According to r²SCAN, from the elastic constants, BaS8 in C2, #5 has a vL (polycrystal) of 3.05 km/s, a transverse elastic wave velocity vt of the polycrystalline material of 1.66 km/s and a θD from the elastic constants Cij of 177 K.